{"formula": "CdPtSn", "sg": "Pnma", "xc": "r²SCAN", "density [g/cm³]": 11.59, "energy above competing phases [meV/atom]": 71, "cohesive energy [eV/atom]": 3.72, "states at Fermi level [per eV per atom]": 0.25}
{"formula": "B2OsSc", "sg": "Pnma", "xc": "r²SCAN", "density [g/cm³]": 9.47, "energy above competing phases [meV/atom]": -22, "cohesive energy [eV/atom]": 6.87, "states at Fermi level [per eV per atom]": 0.31}
{"formula": "CdMg2P2", "sg": "P3m1", "xc": "PBE", "density [g/cm³]": 3.65, "energy above competing phases [meV/atom]": 41, "cohesive energy [eV/atom]": 2.59}
{"formula": "BiCu2KO4", "sg": "P4/mmm", "xc": "r²SCAN+rVV10", "density [g/cm³]": 6.83, "cohesive energy [eV/atom]": 3.98}
{"formula": "CrH2Mn2Re", "sg": "C2/m", "xc": "PBE", "density [g/cm³]": 11.13, "energy above competing phases [meV/atom]": 47, "cohesive energy [eV/atom]": 4.03, "states at Fermi level [per eV per atom]": 0.50}
{"formula": "O3Ta2Ti", "sg": "P4/mmm", "xc": "PBE", "density [g/cm³]": 10.37, "energy above competing phases [meV/atom]": 43, "cohesive energy [eV/atom]": 7.33, "states at Fermi level [per eV per atom]": 0.18}
{"formula": "CuGa8Zr2", "sg": "P4/mmm", "xc": "r²SCAN", "density [g/cm³]": 7.22, "energy above competing phases [meV/atom]": 66, "cohesive energy [eV/atom]": 3.79, "states at Fermi level [per eV per atom]": 0.31}
{"formula": "AlBiO3", "sg": "Cm", "lab value": "AlBiO3 (perovskite, R3c): density = 8.201 g/cm³ (from unit-cell volume)", "xc": "vdW-DF3-opt2", "density [g/cm³]": 7.91, "energy above competing phases [meV/atom]": 30}